Crystal & Symmetry & Case & Theory & Remark & Result \\
\hline
trigonal Ac1 O8 Rb3 Ta2 & P$\bar{3}$m1, #164 & - & HSE06 & - & computed minimum direct energy gap 5.59 eV; computed fundamental gap including spin–orbit effects 5.54 eV; computed smallest direct gap including spin–orbit coupling (SOC) 5.56 eV \\
triclinic Cr1 Li4 Nb1 O12 W2 & P1, #1 & - & r2SCAN+U & - & electron effective mass m$_n$* (density of states) 3.9 m_e; N$_C$ (300 K) 1.9e+20 per cm³; spacing of the two lowest conduction bands in the spin channel of the CBM 0.01 eV; effective mass (holes) 8.5 m_e; DOS effective mass m*$_{DOS}$ (holes) 10 m_e; valence-band effective DOS at 300 K 8.1e+20 per cm³ \\
monoclinic Ca3 Ir2 La1 & C2/m, #12 & - & r²SCAN & - & bulk elastic modulus 49 GPa \\
tetragonal Ru1 V5 W4 & P4/mmm, #123 & - & r²SCAN & - & bare intraband plasma frequency ħω_p 5.98 eV; minimum unscreened ħω_p over polarizations 5.15 eV; lowest plasmon frequency 12.10 eV; −Re(ε)/Im(ε) at a wavelength of 633 nm 0.07; solar-weighted absorptance of an optically thick sample 35 %; visible light transmittance of a 10 nm film 17 % \\
triclinic C$_{20}$H$_{18}$N$_4$NiO$_6$ & P$\bar{1}$, #2 & - & r2SCAN+rVV10 & - & number of 2p electrons per nitrogen atom in filled states 3.4; occupied N 2p band centre relative to the VBM -5.46 eV; number of 1s electrons per hydrogen atom in filled states 0.6; occupied H 1s band centre relative to the VBM -6.52 eV; number of 3d electrons per nickel atom in filled states 8.2; occupied Ni 3d band centre relative to the VBM -1.33 eV \\
Ba4AsTe2I & I4/mmm & - & GGA-PBEsol & - & Debye characteristic temperature from elastic data 173.3 K \\
orthorhombic O1 Sr1 Te1 Zn1 (100) surface & Cmc2$_1$, #36 & 8.5 Å thick & r2SCAN+rVV10 & - & computed min. direct gap 2.617 eV \\
trigonal Mg2 S1 Se1 & P3m1, #156 & - & r²SCAN & without LO-TO splitting & highest phonon wavenumber at q = 0 (without LO–TO splitting) 334 cm⁻¹ \\